DFT results

Ru1 V2 W1 (P4/mmm) was studied in DFT-r2SCAN, where its plasma energy equals 4.23 eV, its square root of the mean-square Fermi velocity equals 4.63 ×10⁵ m/s, its ρ_0 × λ equals 14.3 ×10⁻¹⁶ Ω m², its minimum plasma frequency equals 3.96 eV, its largest intraband plasma frequency equals 4.36 eV and its resistivity–mean free path product along the best axis equals 14.1 ×10⁻¹⁶ Ω m². Within r2SCAN+rVV10, Cs2LiEuI6 (Fm-3m) is found to have a plasma energy of 0.77 eV, a square root of the mean-square Fermi velocity of 1.21 ×10⁵ m/s, a ρ_0 × λ of 107 ×10⁻¹⁶ Ω m² and a transport spin polarization of 86 %. Ga6 Ni6 Zr1 (Immm) was studied in DFT-r2SCAN, where its plasma energy equals 3.25 eV, its square root of the mean-square Fermi velocity equals 3.06 ×10⁵ m/s, its ρ_0 × λ equals 16.7 ×10⁻¹⁶ Ω m², its minimum plasma frequency equals 2.46 eV, its largest intraband plasma frequency equals 4.42 eV and its resistivity–mean free path product along the best axis equals 10.3 ×10⁻¹⁶ Ω m². As1 P3 Se2 Y6 (C2/m) was studied in DFT-r2SCAN, where its plasma energy equals 4.12 eV, its square root of the mean-square Fermi velocity equals 7.64 ×10⁵ m/s, its ρ_0 × λ equals 22.8 ×10⁻¹⁶ Ω m², its minimum plasma frequency equals 3.86 eV, its largest intraband plasma frequency equals 4.31 eV and its resistivity–mean free path product along the best axis equals 20.8 ×10⁻¹⁶ Ω m². B3 Co1 Ta1 (Cmcm) was studied in DFT-r2SCAN, where its plasma energy equals 4.03 eV, its square root of the mean-square Fermi velocity equals 4.79 ×10⁵ m/s, its ρ_0 × λ equals 15.1 ×10⁻¹⁶ Ω m², its minimum plasma frequency equals 3.47 eV, its largest intraband plasma frequency equals 4.67 eV and its resistivity–mean free path product along the best axis equals 11.2 ×10⁻¹⁶ Ω m². Within DFT-r2SCAN, Y6CO2N3 (C2/m) is found to have a plasma energy of 3.66 eV, a square root of the mean-square Fermi velocity of 7.45 ×10⁵ m/s, a ρ_0 × λ of 27.7 ×10⁻¹⁶ Ω m², a minimum plasma frequency of 3.51 eV, a largest intraband plasma frequency of 3.93 eV and a resistivity–mean free path product along the best axis of 24.2 ×10⁻¹⁶ Ω m². Au1 Ga1 Mg6 (I4/mmm) was studied in DFT-r2SCAN, where its plasma energy equals 6.59 eV, its square root of the mean-square Fermi velocity equals 9.73 ×10⁵ m/s, its ρ_0 × λ equals 12.0 ×10⁻¹⁶ Ω m², its minimum plasma frequency equals 5.13 eV, its largest intraband plasma frequency equals 7.22 eV and its resistivity–mean free path product along the best axis equals 10.4 ×10⁻¹⁶ Ω m². Mn1 N1 Si1 Y1 (P4/nmm) was studied in DFT-r2SCAN, where its plasma energy equals 1.75 eV, its square root of the mean-square Fermi velocity equals 1.97 ×10⁵ m/s, its ρ_0 × λ equals 34.9 ×10⁻¹⁶ Ω m², its minimum plasma frequency equals 1.41 eV, its largest intraband plasma frequency equals 1.90 eV and its resistivity–mean free path product along the best axis equals 30.5 ×10⁻¹⁶ Ω m². Al6 La1 Y5 (Immm) was studied in DFT-r2SCAN, where its plasma energy equals 3.39 eV, its square root of the mean-square Fermi velocity equals 5.53 ×10⁵ m/s, its ρ_0 × λ equals 25.9 ×10⁻¹⁶ Ω m², its minimum plasma frequency equals 3.24 eV, its largest intraband plasma frequency equals 3.58 eV and its resistivity–mean free path product along the best axis equals 23.8 ×10⁻¹⁶ Ω m². Within DFT-r2SCAN, Cu1 In5 Ir1 La1 (Imm2) is found to have a plasma energy of 4.15 eV, a square root of the mean-square Fermi velocity of 6.24 ×10⁵ m/s, a ρ_0 × λ of 19.1 ×10⁻¹⁶ Ω m², a minimum plasma frequency of 3.53 eV, a largest intraband plasma frequency of 4.52 eV and a resistivity–mean free path product along the best axis of 15.9 ×10⁻¹⁶ Ω m². Within DFT-r2SCAN, Fe3IrPt4 (Pmma) is found to have a plasma energy of 3.34 eV, a square root of the mean-square Fermi velocity of 3.24 ×10⁵ m/s, a ρ_0 × λ of 16.4 ×10⁻¹⁶ Ω m², a minimum plasma frequency of 2.73 eV, a largest intraband plasma frequency of 4.08 eV and a resistivity–mean free path product along the best axis of 12.5 ×10⁻¹⁶ Ω m². Within DFT-r2SCAN, MgPd2Au8 (Immm) is found to have a plasma energy of 5.98 eV, a square root of the mean-square Fermi velocity of 8.64 ×10⁵ m/s, a ρ_0 × λ of 12.5 ×10⁻¹⁶ Ω m², a minimum plasma frequency of 5.78 eV, a largest intraband plasma frequency of 6.08 eV and a resistivity–mean free path product along the best axis of 11.8 ×10⁻¹⁶ Ω m². EuPt2Si2 (P4/nmm) was studied in DFT-r2SCAN, where its plasma energy equals 3.66 eV, its square root of the mean-square Fermi velocity equals 3.77 ×10⁵ m/s, its ρ_0 × λ equals 15.3 ×10⁻¹⁶ Ω m², its minimum plasma frequency equals 2.14 eV, its largest intraband plasma frequency equals 4.22 eV and its resistivity–mean free path product along the best axis equals 12.1 ×10⁻¹⁶ Ω m². Within DFT-r2SCAN, La3 Rh1 Sn2 (Pnma) is found to have a plasma energy of 0.75 eV, a square root of the mean-square Fermi velocity of 2.29 ×10⁵ m/s, a ρ_0 × λ of 212 ×10⁻¹⁶ Ω m², a minimum plasma frequency of 0.46 eV, a largest intraband plasma frequency of 1.00 eV and a resistivity–mean free path product along the best axis of 131 ×10⁻¹⁶ Ω m². Within r2SCAN+rVV10, Np2 Pa1 Rb3 Te6 (C2/m) is found to have a plasma energy of 0.79 eV, a square root of the mean-square Fermi velocity of 1.34 ×10⁵ m/s, a ρ_0 × λ of 126 ×10⁻¹⁶ Ω m², a minimum plasma frequency of 0.56 eV, a largest intraband plasma frequency of 0.93 eV and a resistivity–mean free path product along the best axis of 83.4 ×10⁻¹⁶ Ω m². Ir2 La3 Pd2 Si4 (Immm) was studied in DFT-r2SCAN, where its plasma energy equals 2.79 eV, its square root of the mean-square Fermi velocity equals 3.05 ×10⁵ m/s, its ρ_0 × λ equals 22.1 ×10⁻¹⁶ Ω m², its minimum plasma frequency equals 2.50 eV, its largest intraband plasma frequency equals 3.25 eV and its resistivity–mean free path product along the best axis equals 15.4 ×10⁻¹⁶ Ω m². Au1 Hf6 Sn1 (Pm-3) was studied in DFT-r2SCAN, where its plasma energy equals 2.27 eV, its square root of the mean-square Fermi velocity equals 2.90 ×10⁵ m/s and its ρ_0 × λ equals 31.5 ×10⁻¹⁶ Ω m². Within r2SCAN+rVV10, Ba1 La2 P1 (R3m) is found to have a plasma energy of 1.53 eV, a square root of the mean-square Fermi velocity of 1.76 ×10⁵ m/s, a ρ_0 × λ of 41.9 ×10⁻¹⁶ Ω m², a minimum plasma frequency of 0.42 eV, a largest intraband plasma frequency of 1.84 eV and a resistivity–mean free path product along the best axis of 28.8 ×10⁻¹⁶ Ω m². MnCoNiGa (F-43m) was studied in DFT-r2SCAN, where its plasma energy equals 5.68 eV, its square root of the mean-square Fermi velocity equals 7.80 ×10⁵ m/s, its ρ_0 × λ equals 12.4 ×10⁻¹⁶ Ω m² and its transport spin polarization equals 95 %. Within DFT-r2SCAN, Ag1 Ca2 Ge4 Ir3 (P-4m2) is found to have a plasma energy of 4.08 eV, a square root of the mean-square Fermi velocity of 4.68 ×10⁵ m/s, a ρ_0 × λ of 14.5 ×10⁻¹⁶ Ω m², a minimum plasma frequency of 3.02 eV, a largest intraband plasma frequency of 4.51 eV and a resistivity–mean free path product along the best axis of 12.0 ×10⁻¹⁶ Ω m². Cu1 Ga1 Zn6 (P4/mmm) was studied in DFT-r2SCAN, where its plasma energy equals 9.60 eV, its square root of the mean-square Fermi velocity equals 13.1 ×10⁵ m/s, its ρ_0 × λ equals 7.39 ×10⁻¹⁶ Ω m², its minimum plasma frequency equals 9.05 eV, its largest intraband plasma frequency equals 9.85 eV and its resistivity–mean free path product along the best axis equals 7.02 ×10⁻¹⁶ Ω m². Au1 Hg1 Te3 U1 (Cmcm) was studied in r2SCAN+rVV10, where its plasma energy equals 1.97 eV, its square root of the mean-square Fermi velocity equals 3.84 ×10⁵ m/s, its ρ_0 × λ equals 52.6 ×10⁻¹⁶ Ω m², its minimum plasma frequency equals 1.07 eV, its largest intraband plasma frequency equals 3.04 eV and its resistivity–mean free path product along the best axis equals 23.1 ×10⁻¹⁶ Ω m². Within DFT-r2SCAN, La6 Ru1 Zn2 (Amm2) is found to have a plasma energy of 1.97 eV, a square root of the mean-square Fermi velocity of 2.02 ×10⁵ m/s, a ρ_0 × λ of 28.1 ×10⁻¹⁶ Ω m², a minimum plasma frequency of 1.39 eV, a largest intraband plasma frequency of 2.57 eV and a resistivity–mean free path product along the best axis of 17.7 ×10⁻¹⁶ Ω m². Within DFT-r2SCAN, Nb1 Sc6 Te2 (P-62m) is found to have a plasma energy of 1.86 eV, a square root of the mean-square Fermi velocity of 1.85 ×10⁵ m/s, a ρ_0 × λ of 28.8 ×10⁻¹⁶ Ω m², a minimum plasma frequency of 1.68 eV, a largest intraband plasma frequency of 2.17 eV and a resistivity–mean free path product along the best axis of 20.9 ×10⁻¹⁶ Ω m². Within DFT-r2SCAN, Cu1 Ga2 Sr3 (Pnma) is found to have a plasma energy of 2.13 eV, a square root of the mean-square Fermi velocity of 2.69 ×10⁵ m/s, a ρ_0 × λ of 32.9 ×10⁻¹⁶ Ω m², a minimum plasma frequency of 1.15 eV, a largest intraband plasma frequency of 3.28 eV and a resistivity–mean free path product along the best axis of 15.4 ×10⁻¹⁶ Ω m². As3 Rh6 Sc1 Si1 (P-6m2) was studied in DFT-r2SCAN, where its plasma energy equals 2.94 eV, its square root of the mean-square Fermi velocity equals 3.11 ×10⁵ m/s, its ρ_0 × λ equals 18.7 ×10⁻¹⁶ Ω m², its minimum plasma frequency equals 2.75 eV, its largest intraband plasma frequency equals 3.03 eV and its resistivity–mean free path product along the best axis equals 17.8 ×10⁻¹⁶ Ω m². Within DFT-r2SCAN, Ga3 La2 Si2 (C2/m) is found to have a plasma energy of 3.87 eV, a square root of the mean-square Fermi velocity of 6.25 ×10⁵ m/s, a ρ_0 × λ of 21.4 ×10⁻¹⁶ Ω m², a minimum plasma frequency of 3.75 eV, a largest intraband plasma frequency of 3.97 eV and a resistivity–mean free path product along the best axis of 21.2 ×10⁻¹⁶ Ω m². IrPd2Pt6 (C2/m) was studied in DFT-r2SCAN, where its plasma energy equals 6.18 eV, its square root of the mean-square Fermi velocity equals 3.59 ×10⁵ m/s, its ρ_0 × λ equals 5.29 ×10⁻¹⁶ Ω m², its minimum plasma frequency equals 5.83 eV, its largest intraband plasma frequency equals 6.54 eV and its resistivity–mean free path product along the best axis equals 4.66 ×10⁻¹⁶ Ω m². Within DFT-r2SCAN, antifluorite Rh2P is found to have a plasma energy of 6.88 eV, a square root of the mean-square Fermi velocity of 9.14 ×10⁵ m/s and a ρ_0 × λ of 9.57 ×10⁻¹⁶ Ω m². Within DFT-r2SCAN, Ag1 C1 Ca2 Rh1 (P4/mmm) is found to have a plasma energy of 4.58 eV, a square root of the mean-square Fermi velocity of 6.93 ×10⁵ m/s, a ρ_0 × λ of 16.7 ×10⁻¹⁶ Ω m², a minimum plasma frequency of 2.45 eV, a largest intraband plasma frequency of 7.14 eV and a resistivity–mean free path product along the best axis of 6.97 ×10⁻¹⁶ Ω m². Co2 Pd1 (I4/mmm) was studied in DFT-r2SCAN, where its plasma energy equals 6.25 eV, its square root of the mean-square Fermi velocity equals 5.40 ×10⁵ m/s, its ρ_0 × λ equals 8.57 ×10⁻¹⁶ Ω m², its minimum plasma frequency equals 6.08 eV, its largest intraband plasma frequency equals 6.57 eV and its resistivity–mean free path product along the best axis equals 8.45 ×10⁻¹⁶ Ω m². Ca2RuGa6 (P-3m1) was studied in DFT-r2SCAN, where its plasma energy equals 3.80 eV, its square root of the mean-square Fermi velocity equals 6.00 ×10⁵ m/s, its ρ_0 × λ equals 21.4 ×10⁻¹⁶ Ω m², its minimum plasma frequency equals 3.69 eV, its largest intraband plasma frequency equals 4.03 eV and its resistivity–mean free path product along the best axis equals 18.4 ×10⁻¹⁶ Ω m².